Computed values

Y6C3Se2S (C2/m, No. 12); r2SCAN meta-GGA; lowest optical-branch frequency at the BZ center (negative for an imaginary mode): 122.4 cm-1
PdLi2As (F-43m, No. 216); r2SCAN meta-GGA; electron-phonon resistivity at 300 K: 27.1 μΩ-cm
Al2NbV3N2 (P3m1, No. 156), -3% equibiaxial strain in (11-20); r2SCAN meta-GGA; unit-cell parameter a: 2.838 Å; cell length c: 13.08 Å; density ρ: 5.813 g/cm³; mean nearest-neighbour distance: 2.162 Å; shortest center-to-vertex distance in the V coordination polyhedron: 1.956 Å; longest center-to-vertex distance in the V coordination polyhedron: 2.009 Å
Al4GaP5 (Imm2, No. 44), chromium substituting for gallium; r2SCAN with HSE06 band edges; unpaired electron count at charge +1: 2; unpaired electron count at charge 0: 3; unpaired electron count at charge -1: 4